Calculated properties

CsFeO₂ in Cmce | r2SCAN+U | volume of the unit cell (Z = 8) 633.6 Å³
Fe₅B₂ in Cmmm | SevenNet-0 (machine-learned potential) | volume of the unit cell (Z = 2) 137.1 Å³
YBi(PO4)2 in I-4m2 | r2SCAN | volume of the unit cell (24 atoms) 300.7 Å³
Li2C3 in C2/m | PBE | volume of the unit cell (Z = 4) 192.0 Å³
Rh₃Co₄Ag in Pmm2 | r2SCAN | volume of the unit cell 104.0 Å³ | number of formula units Z 1 | volume per atom 12.99 Å³
KMn₄AsSe₃ in Amm2 | HSE06 | volume of the unit cell (18 atoms) 527.4 Å³
Mg₂YSi₂ in P4/mmm | PET-OMAD-S (machine-learned potential) | volume of the unit cell 98.30 Å³ | number of atoms in the cell 5 | volume per atom 19.66 Å³
TiWO₅ in Pmc2₁ | PBE | volume of the unit cell (14 atoms) 232.1 Å³
TaWN in P3m1 | RPBE | volume of the unit cell (Z = 1) 39.38 Å³
MoPt in Pmma | r2SCAN | volume of the unit cell 60.52 Å³ | number of formula units Z 2
Li₂PdO₂ in Immm | r2SCAN | volume of the unit cell (10 atoms) 103.0 Å³ | volume per atom 10.30 Å³
TiRhCo2 in P4/mmm | MACE-MPA-0 (machine-learned potential) | volume of the unit cell (Z = 1) 50.66 Å³
Mn₂Hf₃Ta₂O₁₃ in P1 | PBE | volume of the unit cell 227.0 Å³ | number of atoms in the cell 20 | volume per atom 11.35 Å³
Cu₃HfTa₃O₁₂ in P2/c | r2SCAN | volume of the unit cell 435.9 Å³ | number of atoms in the cell 38
C₂Si₃ in C2/m | PBE | volume of the unit cell (20 atoms) 237.4 Å³
NbIBrCl2 in Immm | r2SCAN+rVV10 | volume of the unit cell (20 atoms) 574.4 Å³
rock-salt TaC in Fm-3m | rVV10 | volume of the unit cell (Z = 4) 91.52 Å³
RbCuPdF₅ in Imma | r2SCAN+U | volume of the unit cell 496.6 Å³ | number of formula units Z 4
ZrPdSn in F4̄3m | r2SCAN | volume of the unit cell (Z = 4) 256.9 Å³ | volume per atom 21.41 Å³
K₂BiAsSnS₆ in P3 | PET-OMat-S (machine-learned potential) | volume of the unit cell 305.9 Å³ | number of atoms in the cell 11
HfV₂Si₆ in C222 | r2SCAN+SOC | volume of the unit cell 246.4 Å³ | number of atoms in the cell 18
vacancy-ordered double perovskite cesium hexabromostannate(IV) | HSE06 | volume of the unit cell 1387 Å³ | number of formula units Z 4
YScSi in P4/nmm | LDA | volume of the unit cell (6 atoms) 128.2 Å³
Fe₁₂SnPbBi₂ in P6̄m2 | PET-OMat-S (machine-learned potential) | volume of the unit cell 241.4 Å³ | number of formula units Z 1 | volume per atom 15.09 Å³